Simulation summary

r²SCAN run on BaPd2Ge (R-3m) finished: mean atoms-in-molecules (AIM) basin volume for Ba = 28.1 Å3, mean atoms-in-molecules (AIM) basin volume for Pd = 22.3 Å3, mean atoms-in-molecules (AIM) basin volume for Ge = 21.2 Å3
r²SCAN run on orthorhombic LaAlO₃ (No. 74) finished: number of 5d electrons per lanthanum atom in filled states = 1.1, occupied La 5d band center relative to the valence band maximum = -2.57 eV, number of 4f electrons per lanthanum atom in filled states = 0.2, occupied La 4f band center relative to the valence band maximum = -1.61 eV, number of 3p electrons per aluminum atom in filled states = 0.6, occupied Al 3p band center relative to the valence band maximum = -3.89 eV
GGA-PBEsol run on ZnSnAsP (I212121) finished: electron effective mass = 0.03 m_e
r2SCAN+rVV10 run on monoclinic SbBO₃ (No. 14), at 300 K finished: third-order force as a percentage of the second-order force for classical thermal displacements = 14, 100 × τ_4ph⁻¹/τ_total⁻¹ for heat-carrying modes = 21, coherence contribution to lattice thermal conductivity in percent = 18